Simulation summary

Calculations on InGa12Al6 in R-3m with r2SCAN yield an orbital-resolved DOS at E_F for In 5s (eV⁻¹ per In atom) of 0.098, an orbital-resolved DOS at E_F for In 5p (eV⁻¹ per In atom) of 0.40, an orbital-resolved DOS at E_F for Ga 4s (eV⁻¹ per Ga atom) of 0.080, an orbital-resolved DOS at E_F for Ga 4p (eV⁻¹ per Ga atom) of 0.27 and an orbital-resolved DOS at E_F for Al 3p (eV⁻¹ per Al atom) of 0.18.